Formula & Symmetry & Functional & Result \\
\hline
CoCrGaMnN₄ & #7 & DFT (r2SCAN) & unit cell volume 178.4 Å³; number of formula units Z 2; volume per atom 11.15 Å³ \\
Ga₂PtRhTi₂ & #187 & hybrid DFT (HSE06) & unit cell volume (6 atoms) 88.50 Å³ \\
Cu₂Ga₂S₃Se & #5 & DFT (PBEsol) & unit cell volume 309.2 Å³; number of formula units Z 2 \\
Mn4Fe4Co7Si5 & R3m & DFT (r2SCAN) & unit cell volume (hexagonal axes, Z = 3) 659.4 Å³ \\
Al₂AuMnRh₂Ti₂ & #115 & hybrid DFT (HSE06) & unit cell volume 112.5 Å³; number of formula units Z 1 \\
Sr3As2 & P-3m1 & DFT (PBEsol) & unit cell volume 157.9 Å³; number of atoms in the cell 5 \\
Ni2ZnSn4 & R-3m & DFT (r2SCAN) & unit cell volume (hexagonal axes, 21 atoms) 408.1 Å³ \\
MgSnTe₂ & #156 & DFT (r2SCAN) & unit cell volume 137.4 Å³; number of formula units Z 1 \\
LiNbO3-type MgTiO3 & R3c & MACE-MPA-0+D3(BJ) (machine-learned potential) & unit cell volume (hexagonal axes) 310.1 Å³; number of atoms in the cell 30 \\
CdSe₂Te₂Zn₃ & #38 & vdW-DF3-opt1 & unit cell volume 428.1 Å³; number of atoms in the cell 16 \\
GeNiTi & #62 & DFT (PBE) & unit cell volume 168.4 Å³; number of atoms in the cell 12 \\
C₂NbW & #44 & DFT (PBEsol) & unit cell volume (Z = 2) 86.22 Å³ \\
O₄TaW & #65 & DFT (PBE) & unit cell volume 140.0 Å³; number of formula units Z 2; volume per atom 11.67 Å³ \\
Cl₁₂ScTi₅ & #1 & r²SCAN+U+rVV10 & unit cell volume (Z = 1) 409.1 Å³ \\
YZrPt4 & Amm2 & DFT (r2SCAN) & unit cell volume 212.3 Å³; number of atoms in the cell 12 \\
In₄S₃Se & #31 & r²SCAN+rVV10 & unit cell volume 482.9 Å³; number of formula units Z 2 \\